DFT results

## pyrite-type N2Si
r²SCAN results
1D RMS atomic displacement (N, 0 K): 4.2 pm
1D RMS atomic displacement (N, 300 K): 4.6 pm
1D RMS atomic displacement (Si, 0 K): 3.6 pm
1D RMS atomic displacement (Si, 300 K): 4.2 pm

## O7STe2 (Pmn2_1)
r²SCAN results
1D RMS atomic displacement (O, 0 K): 6.4 pm
1D RMS atomic displacement (O, 300 K): 12.5 pm
1D RMS atomic displacement (S, 0 K): 4.5 pm
1D RMS atomic displacement (S, 300 K): 10.4 pm
1D RMS atomic displacement (Te, 0 K): 3.6 pm
1D RMS atomic displacement (Te, 300 K): 9.7 pm

## SrPdF4 (I4/mcm)
r²SCAN results
remark: By 300 K the gap moves by over half of itself, which is too much for a theory of second order
1D RMS atomic displacement (F, 0 K): 6.5 pm
1D RMS atomic displacement (F, 300 K): 11.7 pm
1D RMS atomic displacement (Sr, 0 K): 4.1 pm
1D RMS atomic displacement (Sr, 300 K): 9.3 pm
1D RMS atomic displacement (Pd, 0 K): 3.7 pm
1D RMS atomic displacement (Pd, 300 K): 8.6 pm

## chalcopyrite MgSnAs2 (I-42d)
r²SCAN results
1D RMS atomic displacement (Mg, 0 K): 6.1 pm
1D RMS atomic displacement (Mg, 300 K): 12.0 pm
1D RMS atomic displacement (As, 0 K): 4.4 pm
1D RMS atomic displacement (As, 300 K): 10.5 pm
1D RMS atomic displacement (Sn, 0 K): 3.9 pm
1D RMS atomic displacement (Sn, 300 K): 10.2 pm